First-principles data

compound; symmetry; theory; volume [Å³/atom]
KHg(CN)2I; Cmcm; r2SCAN+rVV10; 23.9